Simulation summary

DFT (PBEsol) gives orthorhombic MgYAl₄ intermetallic (Immm, no. 71) a cell volume of 233.6 Å³ and a number of formula units Z of 2.